First-principles data

Formula, Symmetry, Method, Remark, Result
LuYOsMg, F-43m, PET-OMat-S (machine-learned potential), -, unit-cell volume (16 atoms) 344.0 Å³
TaSe5, No. 63, r2SCAN+D4, -, unit cell volume 603.1 Å³; number of formula units Z 4; volume per atom 25.13 Å³
BaNi2P2O8, No. 148, CHGNet 0.3.0 (machine-learned potential), -, "unit cell volume (hexagonal axes, 39 atoms) 491.2 Å³"
PdAl, No. 59, HSE06 hybrid DFT, doubtful: it relaxed to a cell whose proportions differ from the given one's by over 8%, cell volume V (Z = 2) 59.43 Å³
Au2InGa, P21/m, r2SCAN meta-GGA, -, unit cell volume (8 atoms) 156.1 Å³
Sc2InSe, No. 160, HSE06 hybrid DFT, -, cell volume (hexagonal axes) 269.2 Å³; number of formula units Z 3; volume per atom 22.43 Å³
Ti4AuC2Sb, P-6m2, r2SCAN meta-GGA, -, unit-cell volume 115.0 Å³; number of atoms in the cell 8
Li2BaS2, No. 139, r2SCAN meta-GGA, -, unit-cell volume (Z = 2) 202.7 Å³; volume per atom 20.27 Å³
ordered K0.5Na0.5AlS2, No. 4, r2SCAN+rVV10, -, unit cell volume (16 atoms) 368.6 Å³
Cu6FeGeS8, No. 216, DFT (PBEsol), -, volume of the conventional unit cell 1112 Å³; number of atoms in the cell 64
MoReS3Se, No. 156, PBE+D3(BJ), -, conventional cell volume 107.3 Å³; number of formula units Z 1; volume per atom 17.88 Å³
BaAgAl2, C2/m, BEEF-vdW, -, unit cell volume (Z = 2) 220.1 Å³
SrCaNb2N2O4, No. 107, MS1, -, cell volume 284.3 Å³; number of formula units Z 2
CoAuCu4, Pmmm, PET-OMat-S (machine-learned potential), -, volume of the conventional unit cell (6 atoms) 76.71 Å³
WSe3, No. 129, PET-MAD-S 1.6 (machine-learned potential), -, unit-cell volume (8 atoms) 258.2 Å³
cubic Ag2O, -, CHGNet 0.3.0 (machine-learned potential), -, unit cell volume 114.6 Å³; number of formula units Z 2
TiTe3, No. 11, DFT-LDA, -, cell volume V 207.9 Å³; number of formula units Z 2
KCuF2, R-3m, PBEsol+U, -, volume of the unit cell (hexagonal axes) 247.4 Å³; number of formula units Z 3
IrAg7, No. 225, r2SCAN+SOC, -, unit cell volume (Z = 4) 535.2 Å³
HfZn2Ge, P4/mmm, SevenNet-0 (machine-learned potential), -, volume of the unit cell (Z = 1) 67.36 Å³
Gd2Os5Ga9, No. 139, r2SCAN meta-GGA, -, cell volume V (32 atoms) 510.1 Å³; volume per atom 15.94 Å³
CoGa3, No. 136, HSE06 hybrid DFT, -, unit cell volume (Z = 4) 244.2 Å³; volume per atom 15.26 Å³
CsNaAg2Se2, P-3m1, r2SCAN meta-GGA, -, unit cell volume 160.8 Å³; number of formula units Z 1
Li5Al3Mo2O10, No. 12, r2SCAN+U, -, cell volume V 359.6 Å³; number of formula units Z 2; volume per atom 8.990 Å³